First-principles data

compound, space group, method, ΔE_hull [meV/atom], cohesive energy Ec [eV atom⁻¹], D(EF) [per eV per atom], band-structure Sommerfeld coefficient γ_band [mJ/(mol K²)], mass per unit volume [g/cm³]
CsPd2Cl8, "P2/m, No. 10", r²SCAN+rVV10, 77, 2.75, 0.10, 2.8, 3.37